| formula | space group | case | functional | remark | result |
|---|---|---|---|---|---|
| Cu1 Ti1 W1 | I4mm, tetragonal | - | DFT (PBEsol) | - | frequency of the lowest Γ-point optical mode (negative values denote imaginary frequencies) 172.0 1/cm |
| 4H-SiC | P63mc | interstitial N next to interstitial O | HSE06 hybrid DFT | N_i–O_i can rearrange into a lower defect; the host may rearrange around N_i–O_i(+1); N_i can rearrange into a lower defect | association energy (positive = bound) for N_i (q = +1) + O_i (q = 0) → (N_i-O_i) (q = +1) 2.14 eV |
| Cu1 V1 | P2_1/m, monoclinic | - | DFT (PBEsol) | - | crystal density 7.83 g/cm³; DOS at EF 0.98 per eV per atom |
| Sc2MnZnC | P4/mmm | - | r2SCAN meta-GGA | - | net spin moment 0.00 μB/atom |
| Cu1 Ga8 In2 | P4/mmm, tetragonal | - | r2SCAN meta-GGA | - | imaginary part of the dielectric constant due to interband transitions at 3 eV 7.9; imaginary part of the dielectric constant due to interband transitions at 5 eV 2.4 |
| Cu1 F8 In2 | C2/m, monoclinic | - | r2SCAN meta-GGA | - | K0 75 GPa |
| S1 Si1 | Cmc2_1, orthorhombic | - | r²SCAN+rVV10 | - | me*[001] 0.14 m0; electron effective mass along a 0.58 m0; me*[010] 2.7 m0 |
| B1 H3 S1 | Pmc2_1, orthorhombic | Se on the S site (SeS), substitution level 1/12 | LAK | doubtful: it includes the strain energy of another functional's geometry | substitutional energy 0.70 eV |
| Co1 La2 | C2/m, monoclinic | - | r²SCAN+rVV10 | - | worst-axis resistivity scaling figure of merit ρ0 × λ 52.8 ×10⁻¹⁶ Ω m² |
| Al2 Nb1 Pt1 | P4/mmm, tetragonal | -0.75% strain applied along the [001] axis | HISS | - | computed VBM–CBM gap 0.00 eV |
| N3 Sb2 Ta1 | P4/mmm, tetragonal | - | HSE06 hybrid DFT | without LO-TO splitting | maximum zone-center phonon frequency (no LO-TO splitting) 442 1/cm |
| Ag3 Cu1 Ni1 | Cm, monoclinic | - | OFR2 | - | density of states N(E) averaged over approximately EF ± 0.2 eV 0.432 states/eV per atom |
| Ir1 Ni1 Zr1 | P6_3/mmc, hexagonal | - | the RPA on formation and cohesion (on r²SCAN's orbitals) | from hcp Zr | E_f (RPA) -0.706 eV per atom |
| Ba1 Ni2 Si1 | Pmmn, orthorhombic | - | r2SCAN meta-GGA | - | modulus of rigidity 24.4 GPa; Young's modulus 65.6 GPa; transverse contraction ratio 0.34; crystal density 5.94 g/cm³; bulk modulus (K) 68.0 GPa; universal anisotropy index (5G_V/GR + KV/KR − 6) 3.9 |
| BaCu6Ge2S8 | Pbcm | - | r2SCAN meta-GGA | - | E_f -0.63 eV per atom |
| Si1 Ta1 W1 | Fmmm, orthorhombic | - | r2SCAN meta-GGA | - | crystal density 14.34 g/cm³; ΔE vs. competing phases 90 meV per atom; cohesive energy Ec 7.22 eV per atom; DOS at EF 0.71 per eV per atom |
| DyPS4 | I41/acd | As on S's site, site 32g at 0.09 0.11 0.0 | r²SCAN with HSE06 band edges | further charges may be stable | ZPL of the conduction-band-to-defect transition (initial charge state 0) 1.71 eV; Franck–Condon relaxation energy on electron trapping by the 0 charge state 0.98 eV; mean phonon energy ħω for electron capture at q = 0 27 meV; lower-bound Huang-Rhys factor for capture of an electron by the defect with charge 0 37.0; classical NMP barrier (e⁻ capture, initial charge state 0) 0.14 eV; peak emission energy Eem for electron capture at charge 0 (if radiative) 0.73 eV |
| O9 Sr1 V4 | P4/n, tetragonal | - | r²SCAN+U | - | centroid of the Sr-projected phonon DOS 141 1/cm; centroid of the V-projected phonon DOS 359 1/cm; centroid of the O-projected phonon DOS 445 1/cm |
| Al1 B2 Lu1 O6 | R-3, rhombohedral | - | HSE06+BSE | doubtful | binding energy E_bind of the lowest momentum-direct exciton 2.481 eV; excitation energy of the lowest-lying bright excitonic state 5.564 eV; 589 nm refractive index with excitonic contributions included 1.875 |
| In2 Pd2 Sr1 | I4/mmm, tetragonal | - | r2SCAN meta-GGA | - | Pd 4d orbital occupancy per atom 9.4; centroid of the occupied Pd 4d PDOS (EF = 0) -3.05 eV; In 5s orbital occupancy per atom 1.3; centroid of the occupied In 5s PDOS (EF = 0) -5.70 eV; In 5p orbital occupancy per atom 2.2; centroid of the occupied In 5p PDOS (EF = 0) -2.41 eV |
| MgBe3Se4 | P-43m | +3% biaxial strain in the (001) plane | r2SCAN meta-GGA | - | average electron effective mass 0.44 m0 |
| Sc5Ni2Ag | I4/mcm | - | r2SCAN meta-GGA | - | E_f -0.31 eV per atom |
| Ag1 In1 Te2 | I-42d, tetragonal | Te antisite on the In site (TeIn) | r²SCAN+rVV10 with HSE06 band edges | - | ZPL of the conduction-band-to-defect transition (initial charge state +1) 0.64 eV; Franck–Condon relaxation energy on electron trapping by the +1 charge state 0.65 eV; mean phonon energy ħω for electron capture at q = +1 11 meV; lower-bound Huang-Rhys factor for capture of an electron by the defect with charge +1 56.7; classical NMP barrier (e⁻ capture, initial charge state +1) 0.00 eV |
| Ca1 Nb1 O3 | R-3c, rhombohedral | - | HSE06 hybrid DFT | doubtful: it includes the strain energy of another functional's geometry | E_f -2.82 eV per atom |